Computed values

* CrRhAsO6 (P-31c): r²SCAN+U chromium electric field gradient (V_zz) 1.88 ×10²¹ V/m², EFG asymmetry parameter η at the Cr site 0.00, absolute value of eQV_zz/h at the chromium nucleus 6.83 MHz, maximum chromium nuclear quadrupole resonance (NQR) frequency 3.42 MHz, rhodium electric field gradient (V_zz) 3.72 ×10²¹ V/m², EFG asymmetry parameter η at the Rh site 0.00
* CsNpCl6 (R-3m): r²SCAN+U cesium electric field gradient (V_zz) 0.59 ×10²¹ V/m², EFG asymmetry parameter η at the Cs site 0.96, absolute value of eQV_zz/h at the cesium nucleus 0.049 MHz, maximum cesium nuclear quadrupole resonance (NQR) frequency 0.009 MHz, chlorine electric field gradient (V_zz) 7.01 ×10²¹ V/m², EFG asymmetry parameter η at the Cl site 0.39
* KCuInCl5 (C2/c): r²SCAN+rVV10 potassium electric field gradient (V_zz) 2.30 ×10²¹ V/m², EFG asymmetry parameter η at the K site 0.30, absolute value of eQV_zz/h at the potassium nucleus 3.35 MHz, maximum potassium nuclear quadrupole resonance (NQR) frequency 1.70 MHz, copper electric field gradient (V_zz) 0.89 ×10²¹ V/m², EFG asymmetry parameter η at the Cu site 0.84
* Li2CuCdCl6 (C2/c): r²SCAN+U lithium electric field gradient (V_zz) -0.044 ×10²¹ V/m², EFG asymmetry parameter η at the Li site 0.36, absolute value of eQV_zz/h at the lithium nucleus 0.043 MHz, maximum lithium nuclear quadrupole resonance (NQR) frequency 0.022 MHz, copper electric field gradient (V_zz) 18.8 ×10²¹ V/m², EFG asymmetry parameter η at the Cu site 0.48
* NpIBr3 (Pmma): r²SCAN+rVV10 iodine electric field gradient (V_zz) 20.5 ×10²¹ V/m², EFG asymmetry parameter η at the I site 0.13, absolute value of eQV_zz/h at the iodine nucleus 342 MHz, maximum iodine nuclear quadrupole resonance (NQR) frequency 102 MHz
* KFeTc2O8 (C2/m): r²SCAN+U technetium electric field gradient (V_zz) 2.33 ×10²¹ V/m², EFG asymmetry parameter η at the Tc site 0.31, absolute value of eQV_zz/h at the technetium nucleus 7.28 MHz, maximum technetium nuclear quadrupole resonance (NQR) frequency 1.20 MHz
* Mn2Ga2Ge (C2/m): r²SCAN manganese electric field gradient (V_zz) 2.00 ×10²¹ V/m², EFG asymmetry parameter η at the Mn site 0.40, absolute value of eQV_zz/h at the manganese nucleus 15.9 MHz, maximum manganese nuclear quadrupole resonance (NQR) frequency 4.65 MHz, gallium electric field gradient (V_zz) -7.96 ×10²¹ V/m², EFG asymmetry parameter η at the Ga site 0.13
* Cs2K3NaI6 (C2/m): r²SCAN+rVV10 cesium electric field gradient (V_zz) 0.68 ×10²¹ V/m², EFG asymmetry parameter η at the Cs site 0.71, absolute value of eQV_zz/h at the cesium nucleus 0.057 MHz, maximum cesium nuclear quadrupole resonance (NQR) frequency 0.012 MHz, sodium electric field gradient (V_zz) -0.24 ×10²¹ V/m², EFG asymmetry parameter η at the Na site 0.45